Calculated properties

Compound	Space group	Theory	Remark	Result
CuPdZr	I4mm	optPBE-vdW	-	volume of the conventional unit cell 100.7 Å³; number of atoms in the cell 6
TiRu4NiAl2	R-3m	SevenNet-l3i5 (machine-learned potential)	-	volume of the unit cell (hexagonal axes, 24 atoms) 327.5 Å³
Hg2STe	P3m1	PBE	-	cell volume (4 atoms) 127.8 Å³; volume per atom 31.94 Å³
Br6C18	Fdd2	vdW-DF2	-	unit cell volume (192 atoms) 3957 Å³
C2TaTi	P4/mmm	r²SCAN	-	cell volume V 42.78 Å³; number of formula units Z 1; volume per atom 10.70 Å³
CaAuAl	P-62m	SOGGA	-	unit cell volume (Z = 3) 185.9 Å³; volume per atom 20.66 Å³
Ge3O8Ti	C2/m	r²SCAN	-	unit cell volume 231.3 Å³; number of formula units Z 2
CoF6Ta	Fm-3m	r2SCAN+U	-	cell volume V (32 atoms) 531.8 Å³
HfO8TaZr2	I-42m	MACE-MPA-0 (machine-learned potential)	-	unit cell volume 274.7 Å³; number of atoms in the cell 24
Si2Te9Y4	C2/m	r2SCAN+rVV10	-	volume of the unit cell (60 atoms) 2027 Å³; volume per atom 33.78 Å³
Ag8As7O32SiSr7Tl	Cm	r2SCANh	-	unit cell volume 1620 Å³; number of atoms in the cell 112; volume per atom 14.46 Å³
AgSbTe	Pnma	SG4	-	unit cell volume (Z = 4) 381.6 Å³
La2SbSn	R-3m	r²SCAN	-	unit cell volume (hexagonal axes, 12 atoms) 425.6 Å³; volume per atom 35.47 Å³
CHf2N2Zr	Imm2	SevenNet-0 (machine-learned potential)	-	cell volume V 146.4 Å³; number of atoms in the cell 12
ZnInSnN3	Pnnm	r²SCAN	-	unit-cell volume 342.7 Å³; number of formula units Z 4
Pt2Se6Zr	P-3m1	GFN1-xTB (tight binding)	doubtful: it relaxed to a cell whose proportions differ from the given one's by over 8%	unit-cell volume 182.2 Å³; number of atoms in the cell 9
AuGa2	Fm-3m	MS2	-	volume of the unit cell 224.2 Å³; number of formula units Z 4
CaRhSb2	P4/nmm	r²SCAN	-	unit cell volume (8 atoms) 193.6 Å³; volume per atom 24.20 Å³
Cd3MgO8Sn2	Pm	SevenNet-l3i5 (machine-learned potential)	-	volume of the conventional unit cell 178.7 Å³; number of formula units Z 1
rhodochrosite (manganese carbonate)	R-3c	r²SCAN	-	unit cell volume (hexagonal axes, 30 atoms) 306.3 Å³
PdCo2Ni	P21/m	PBEsol	-	cell volume (8 atoms) 92.45 Å³
ordered Zr0.5Ti0.5O2	P-4m2	PBEsol	-	cell volume V 62.42 Å³; number of atoms in the cell 6
zirconium monotelluride	P4/nmm	mBEEF	doubtful: it relaxed to a cell whose proportions differ from the given one's by over 8%	unit cell volume (4 atoms) 111.7 Å³
Fe4Ge6Ni2Sr3	Immm	PBE	-	cell volume V 541.8 Å³; number of atoms in the cell 30